Q: What does r²SCAN give for LiScO2 (P4/nmm)?
A: The magnetic moment is 0.00 μB per atom.

Task: estimate the r²SCAN result for ScAsO4 (I41/a).
Answer: magnetic moment 0.00 μB per atom